Simulation summary

* monoclinic C₁₃H₁₄ClN (P2₁, #4): HSE06 hybrid DFT calculated smallest direct band-gap energy E_g,dir 3.59 eV, calculated energy gap including spin-orbit interaction 3.59 eV
* tetragonal BePt₂Fe (P4/mmm, #123): r2SCAN meta-GGA imaginary part of the interband dielectric function at 0.5 eV 14, imaginary part of the interband dielectric function at 0.75 eV 14, imaginary part of the interband dielectric function at 1 eV 21, imaginary part of the interband dielectric function at 1.25 eV 19, imaginary part of the interband dielectric function at 1.5 eV 21, imaginary part of the interband dielectric function at 2 eV 21
* rhombohedral RhPdCo₂O₆ (R3, #146): r²SCAN+U and HSE06 elastic constant C15 -3.0 GPa
* monoclinic Pt₆RuTa₂ (C2/m, #12): r2SCAN meta-GGA spectral width of the hyperbolic regime 0.00 eV, mean interband ε″ (800–2500 nm) 51
* tetragonal WCd₃N₄ (I4̄2m, #121): HSE06 hybrid DFT calculated lowest direct bandgap 2.863 eV
* beta-thorium chloride, Cl self-interstitial: r²SCAN+rVV10 with HSE06 band edges ZPL of the conduction-band-to-defect transition (initial charge state 0) 4.34 eV, relaxation energy E_rel (electron capture, initial charge 0) 1.83 eV, free-to-bound emission peak (radiative electron capture, initial q = 0) 2.51 eV, 300 K emission peak width (FWHM) for capture of a CBM electron by the 0 charge state 0.75 eV
* trigonal Nb₃KRb₂O₉ (P3m1, #156), at 12 GPa: OFR2 mean atomic volume 12.3 Å^3/atom
* trigonal CsNO₂ (caesium nitrite) (P3₁21, #152), vacant O site: r²SCAN with HSE06 band edges ZPL of the conduction-band-to-defect transition (initial charge state +1) 2.65 eV, relaxation energy E_rel (electron capture, initial charge +1) 1.51 eV, classical NMP barrier (e⁻ capture, initial charge state +1) 0.21 eV
* orthorhombic WV₂Si₆ (C222, #21): r2SCAN meta-GGA (ρλ)_max (worst transport axis) 45.1 ×10⁻¹⁶ Ω m²
* orthorhombic Ga₃RhCa₃ (Imm2, #44), spin-orbit: if heavy: isotropic Eliashberg theory in r²SCAN superconducting critical temperature T_c (isotropic Migdal–Eliashberg, r2SCAN, with any spin–orbit coupling correction) 0.4 K
* 4H-SiC–a-Ca₀.₆Ta₀.₄O₁.₆ interface: r²SCAN with hybrid band edges (remark: a learned potential made the glass; this method failed a lab check: barrier for electrons) conduction band offset (Ca₀.₆Ta₀.₄O₁.₆ relative to 4H-SiC) 0.0340 eV
* Cd7ZnTe8 (F-43m), (331) surface: r2SCAN meta-GGA surface formation energy 0.36 J m⁻²